DFT results

BiIn11W12O48 (space group Cmmm) / r2SCAN+U / unit cell volume 1764 Å³ / number of formula units Z 2 / volume per atom 12.25 Å³
α-W / DFT-r2SCAN / unit-cell volume 31.43 Å³ / number of atoms in the cell 2
Sc2Cd2O (space group P4/nmm) / r2SCAN+rVV10 / unit cell volume (Z = 2) 185.6 Å³
IrFe8 (space group I4/mmm) / DFT-PBEsol (remark: doubtful) / unit cell volume 191.9 Å³ / number of atoms in the cell 18
Ba2PbZr3O9 (space group P4/mmm) / MACE-MPA-0 (machine-learned potential) / unit cell volume (Z = 1) 228.8 Å³ / volume per atom 15.25 Å³
Ti2TaC2 (space group C2/c) / MACE-MPA-0 (machine-learned potential) / cell volume (20 atoms) 246.1 Å³ / volume per atom 12.31 Å³
Nb3C (space group Immm) / r2SCAN+rVV10 / unit-cell volume (8 atoms) 123.1 Å³
Cs8Zr4Ti12O35Te (space group P1) / DFT-r2SCAN / cell volume V (60 atoms) 1098 Å³